DFT results

Compound  Space group  Functional  E<sub>f</sub> [eV per atom]
K<sub>2</sub>CaMg<sub>5</sub>Si<sub>8</sub>O<sub>22</sub>(OH)<sub>2</sub>  C2, monoclinic  DFT-r2SCAN  -2.9
SnTe<sub>2</sub>  P-3m1, trigonal  r2SCAN+rVV10  -0.1
YTeH  P6<sub>3</sub>/mmc, hexagonal  PET-OMat-S (machine-learned potential)  -1.1
NaLaSiS<sub>4</sub>  P2<sub>1</sub>, monoclinic  DFT-r2SCAN  -1.6